Computed values

Compound, Symmetry, observed, Method, Result
Ga₂Sr₃O₆, R3̄, -, r²SCANh, optical dielectric constant 3.09; frequency of the softest optical mode at the Brillouin-zone center -87 cm^-1; highest zone-centre phonon wavenumber with the longitudinal-optical (LO) correction 830 cm^-1
suanite (dimagnesium diborate), -, "refractive index = 1.639 (suanite, at 589 nm, biaxial crystal)", hybrid DFT (HSE06), optical dielectric constant 2.64; optical refractive index 1.63; optical birefringence 0.065; below-gap reflectance 0.057; electronic part of the polarisability (αel) 7.21 Å³ per formula unit
hexalithium uranate, R3̄m, -, hybrid DFT (HSE06), optical dielectric constant 2.90; optical refractive index 1.70; optical birefringence 0.062; below-gap reflectance 0.068; electronic part of the polarisability (αel) 13.8 Å³ per formula unit
OsSbSe, P2₁/c, -, DFT (r2SCAN), optical dielectric constant 16.9; ionic contribution to the dielectric constant 8.01; optical refractive index 4.11; optical birefringence 0.256; below-gap reflectance 0.370; electronic part of the polarisability (αel) 12.1 Å³ per formula unit
AlF3, P4/nmm, AlF3 (R-3c): refractive index = 1.38 (average index), DFT (r2SCAN), optical dielectric constant 1.85; ionic contribution to the dielectric constant 2.80; optical refractive index 1.36; optical birefringence 0.003; below-gap reflectance 0.023; electronic part of the polarisability (αel) 2.46 Å³ per formula unit
Mn₄Sr₇O₁₂, P2₁/c, -, hybrid DFT (HSE06), optical dielectric constant 4.19; optical refractive index 2.05; optical birefringence 0.121; below-gap reflectance 0.118; electronic part of the polarisability (αel) 41.3 Å³ per formula unit
CaZnS₂O₈, C2/m, -, hybrid DFT (HSE06), optical dielectric constant 2.58; optical refractive index 1.61; optical birefringence 0.015; below-gap reflectance 0.054; electronic part of the polarisability (αel) 12.2 Å³ per formula unit
HgAg₂SiSe₂S₂, C2, -, DFT (r2SCAN), optical dielectric constant 7.66; ionic contribution to the dielectric constant 6.38; optical refractive index 2.77; optical birefringence 0.120; below-gap reflectance 0.220; electronic part of the polarisability (αel) 31.5 Å³ per formula unit
Ge3Si, P-4m2, -, r²SCANh, optical dielectric constant 13.56; frequency of the softest optical mode at the Brillouin-zone center 99 cm^-1; highest zone-centre phonon wavenumber with the longitudinal-optical (LO) correction 410 cm^-1
danburite (CaSi₂B₂O₈), -, -, HSEsol, optical dielectric constant 2.65
Mn₃MgO₇, R3̄, -, hybrid DFT (HSE06), optical dielectric constant 5.25; optical refractive index 2.29; optical birefringence 0.792; below-gap reflectance 0.154; electronic part of the polarisability (αel) 16.7 Å³ per formula unit
Ba3Rh2MoO9, P63/mmc, -, DFT (r2SCAN), optical dielectric constant 7.45; ionic contribution to the dielectric constant 14.4; optical refractive index 2.73; optical birefringence 0.197; below-gap reflectance 0.215; electronic part of the polarisability (αel) 33.0 Å³ per formula unit